G0W0@r²SCAN predicts that CuSi2 [Fm-3m] has a G0W0 quasiparticle lifetime of electrons 2 eV above the Fermi level of 11.5 fs, a hot-electron inelastic mean free path at 2 eV calculated with G0W0 of 15.6 nm, a hot-electron inelastic mean free path at 5 eV calculated with G0W0 of 3.5 nm, a G0W0 hole lifetime at 2 eV of 13.6 fs and a G0W0 hole inelastic mean free path at 2 eV of 12.6 nm.
G0W0@r²SCAN gives orthorhombic LiGe [Cmcm] a G0W0 quasiparticle lifetime of electrons 2 eV above the Fermi level of 13.6 fs, a hot-electron inelastic mean free path at 2 eV calculated with G0W0 of 11.4 nm, a hot-electron inelastic mean free path at 5 eV calculated with G0W0 of 1.6 nm, a G0W0 hole lifetime at 2 eV of 5.7 fs and a G0W0 hole inelastic mean free path at 2 eV of 4.3 nm.
G0W0@r²SCAN predicts that tetragonal Sr₄In₂N [I4₁/amd] has a G0W0 quasiparticle lifetime of electrons 2 eV above the Fermi level of 6.4 fs, a hot-electron inelastic mean free path at 2 eV calculated with G0W0 of 1.8 nm, a hot-electron inelastic mean free path at 5 eV calculated with G0W0 of 0.4 nm, a G0W0 hole lifetime at 2 eV of 3.7 fs and a G0W0 hole inelastic mean free path at 2 eV of 1.0 nm.
G0W0@r²SCAN gives SbTe [Fm-3m] a G0W0 quasiparticle lifetime of electrons 2 eV above the Fermi level of 6.0 fs, a hot-electron inelastic mean free path at 2 eV calculated with G0W0 of 8.7 nm, a hot-electron inelastic mean free path at 5 eV calculated with G0W0 of 2.7 nm, a G0W0 hole lifetime at 2 eV of 9.9 fs and a G0W0 hole inelastic mean free path at 2 eV of 11.3 nm.
G0W0@r²SCAN gives tetragonal vanadium digermanide [I4/mmm] a G0W0 quasiparticle lifetime of electrons 2 eV above the Fermi level of 6.4 fs, a hot-electron inelastic mean free path at 2 eV calculated with G0W0 of 2.1 nm, a hot-electron inelastic mean free path at 5 eV calculated with G0W0 of 1.4 nm, a G0W0 hole lifetime at 2 eV of 4.7 fs and a G0W0 hole inelastic mean free path at 2 eV of 3.5 nm.